First-principles data

At the r2SCAN+rVV10 level, monoclinic niobium oxide dibromide (NbOBr2) (C2) shows an average volume of niobium atoms by Bader partitioning of 12.1 Å3, an average volume of oxygen atoms by Bader partitioning of 14.5 Å3 and an average volume of bromine atoms by Bader partitioning of 32.4 Å3.

According to r2SCANh, tetragonal LiTaSF4 (P4/nmm) (remark: without LO-TO splitting) has a highest phonon wavenumber at q = 0 (without LO–TO splitting) of 666 cm⁻¹.

At the r2SCAN with HSE06 band edges level, a Mo3Ag/SiO2 stack (remark: a learned potential made the glass; doubtful) shows a Schottky barrier height for holes of 5.27 eV.

According to r2SCAN+rVV10, rhombohedral Cs2PbCdBr3Cl3 (R3) has a cell volume per atom of 34.0 A^3/atom.

According to r²SCAN, Rb2AgCuF6 (Fm-3m) has a conduction-band density-of-states effective mass of 4.9 m0, an effective density of states in the conduction band at 300 K of 2.7e+20 per cm³, a gap to the next-higher conduction band in the same spin channel of 0.01 eV, a m_h of 1.3 m0, a hole density-of-states effective mass of 2.7 m0 and a VB effective density of states at 300 K of 1.1e+20 per cm³.

According to r²SCAN, tetragonal AgBi4F13 (I-4) has a clamped-ion dielectric permittivity ε(∞) of 3.28, a lattice contribution to the static dielectric constant of 27.7, a refractive index (RI) of 1.81, a linear birefringence of 0.002, a R (below E_g) of 0.083 and an optical polarizability of 25.8 Å³ per formula unit.

At the r2SCAN+rVV10 with HSE06 band edges level, V_Se in rhombohedral Ba2SeS (R-3m) (remark: further charges may be stable) shows a zero-phonon line (ZPL) for hole capture at q = +1 of 1.65 eV, a reorganisation energy λ for hole capture by a centre of charge +1 of 0.61 eV, an avg. phonon energy (h⁺ capture at q = +1) of 17 meV, a Huang–Rhys factor (lower bound) for hole capture in the +1 charge state of 36.5, a classical nonradiative hole-trapping barrier (defect charge +1 before capture) of 0.44 eV and a vertical emission energy for radiative hole capture by the +1 state of 1.04 eV.

According to r2SCAN+rVV10, cubic Na(110)/rhombohedral Bi2Se3(0001) (remark: this method failed a lab check: work of separation) has an ideal work of separation (W_sep) of 0.89 J/m^2.

At the r2SCANh level, cubic Ca6SnO8 (Fm-3m) shows an enthalpy of formation of -2.98 eV per atom.

At the r²SCAN level, chalcopyrite CdSnSb2 ((100) in-plane biaxial strain of +1.2%) shows a strain-induced change in total energy of 1.693 meV/atom and an avg. in-plane stress (+ = tension) of 0.633 GPa.

According to r²SCAN, monoclinic RbSbB2O6 (Cc) has a max. EO coefficient r_ij of 0.80 pm/V, a max. electro-optic FOM (n³r) of 3.72 pm/V and a max. EO figure of merit n³r/ε_r (ε_r parallel to the field) of 0.55 pm/V.

At the r2SCAN+D3(BJ) level, triclinic C3H6N8O6 (P-1) (at 2 GPa) (remark: doubtful) shows an electron effective mass m* of 5.84 m0.